First-principles data

With r²SCAN+rVV10, we obtain for CsRb2IrBr6 [Pmmn] a mean atomic volume of 39 Å³/atom.